DFT results

Within B3LYP, dimorphite (As4S3) (remark: it relaxed far from the starting structure) is found to have a conventional cell volume (28 atoms) of 1831 Å³.